Ti$_2$Si [R-3m] by rev-vdW-DF2 => cell volume V (hexagonal axes, 9 atoms) 155.9 Å³
HfSiGe$_2$ [P3m1] by PBE => unit cell volume (Z = 1) 102.1 Å³, volume per atom 25.53 Å³
MnFeIr$_4$ [P4/mmm] by r2SCAN => unit cell volume 81.90 Å³, number of formula units Z 1
Al$_2$TaC$_2$ [Imm2] by PET-OMAD-S (machine-learned potential) => unit cell volume 117.9 Å³, number of formula units Z 2, volume per atom 11.79 Å³